* BaCuGa3 (Cmcm): DFT (r2SCAN) ωp 4.94 eV, root-mean-square Fermi velocity 7.50 ×10⁵ m/s, electrical resistivity times electron MFP 15.9 ×10⁻¹⁶ Ω m², lowest Drude plasma frequency 4.38 eV, maximum plasma frequency 5.58 eV, figure of merit ρλ along the optimal transport axis 12.7 ×10⁻¹⁶ Ω m²
* Rh2Pd4Pt5 (C2/m): DFT (r2SCAN) ωp 4.80 eV, root-mean-square Fermi velocity 3.41 ×10⁵ m/s, electrical resistivity times electron MFP 8.89 ×10⁻¹⁶ Ω m², lowest Drude plasma frequency 4.41 eV, maximum plasma frequency 4.99 eV, figure of merit ρλ along the optimal transport axis 8.28 ×10⁻¹⁶ Ω m²
* RhPd2Bi4 (C2/m): DFT (r2SCAN) ωp 4.84 eV, root-mean-square Fermi velocity 6.92 ×10⁵ m/s, electrical resistivity times electron MFP 15.6 ×10⁻¹⁶ Ω m², lowest Drude plasma frequency 3.98 eV, maximum plasma frequency 5.90 eV, figure of merit ρλ along the optimal transport axis 11.3 ×10⁻¹⁶ Ω m²
* Ag5TeS6 (C2/m): DFT (r2SCAN) ωp 3.19 eV, root-mean-square Fermi velocity 3.58 ×10⁵ m/s, electrical resistivity times electron MFP 18.4 ×10⁻¹⁶ Ω m², lowest Drude plasma frequency 2.72 eV, maximum plasma frequency 3.47 eV, figure of merit ρλ along the optimal transport axis 15.8 ×10⁻¹⁶ Ω m²
* Mg4Rh7P6 (Im-3m): DFT (r2SCAN) ωp 2.43 eV, root-mean-square Fermi velocity 3.37 ×10⁵ m/s, electrical resistivity times electron MFP 30.3 ×10⁻¹⁶ Ω m²
* Dy2Ru3Ge5 (Ibam): DFT (r2SCAN) ωp 1.46 eV, root-mean-square Fermi velocity 3.43 ×10⁵ m/s, electrical resistivity times electron MFP 85.7 ×10⁻¹⁶ Ω m², lowest Drude plasma frequency 0.80 eV, maximum plasma frequency 1.94 eV, figure of merit ρλ along the optimal transport axis 52.9 ×10⁻¹⁶ Ω m²
* FeCo7 (Immm): DFT (r2SCAN) ωp 7.53 eV, root-mean-square Fermi velocity 5.42 ×10⁵ m/s, electrical resistivity times electron MFP 6.06 ×10⁻¹⁶ Ω m², lowest Drude plasma frequency 7.05 eV, maximum plasma frequency 7.79 eV, figure of merit ρλ along the optimal transport axis 5.26 ×10⁻¹⁶ Ω m²
* SrAu6Al (P4/mmm): DFT (r2SCAN) ωp 5.36 eV, root-mean-square Fermi velocity 7.56 ×10⁵ m/s, electrical resistivity times electron MFP 14.1 ×10⁻¹⁶ Ω m², lowest Drude plasma frequency 5.18 eV, maximum plasma frequency 5.71 eV, figure of merit ρλ along the optimal transport axis 11.7 ×10⁻¹⁶ Ω m²